Within r²SCAN, hexagonal calcium zinc germanide Ca2Zn6Ge3 [P-62m, #189] is found to have an energy below which phonons contribute half of the electrical resistivity at 77 K of 9.3 meV. A (001) slab of orthorhombic tantalum cobalt silicide TaCoSi [Pnma, #62] (Co termination above Si) was studied in r²SCAN, where its workfunction equals 4.49 eV. monoclinic plutonium titanium fluoride Pu2TiF8 [C2/m, #12] was studied in r2SCAN+U, where its shortest Ti–F bond length equals 1.96 Å and its shortest Pu–F bond length equals 2.29 Å. O-site N in orthorhombic Nb2O14S3 [Pna21, #33] (site 4a at 0.21 0.47 0.04, in the growth that favours it most) was studied in r2SCAN with HSE06 band edges (remark: further charges may be stable), where its formation energy with the Fermi level at midgap equals 3.76 eV. orthorhombic intermetallic Sc2Mg3Cu2 [Cmmm, #65] was studied in r²SCAN, where its real part of the dielectric constant at a wavelength of 633 nm equals -16 and its optical dielectric constant (imaginary part, 633 nm) equals 13. InGa2AlSb2As2 [Cm] was studied in GGA-PBEsol, where its lowest ω_opt(Γ) (< 0 if imaginary) equals 43.28 1/cm. AuF2 [Cmce] was studied in r2SCAN+rVV10, where its C11 equals 120 GPa, its C12 equals 40.2 GPa, its C13 equals 67.8 GPa, its C22 equals 48.4 GPa, its C23 equals 36.9 GPa and its C33 equals 68.1 GPa. Within BEEF-vdW, Ag2HgSnS3Se [Cm] (-1% uniaxial strain along [010]) is found to have a lowest ω_opt(Γ) (< 0 if imaginary) of 20.43 1/cm.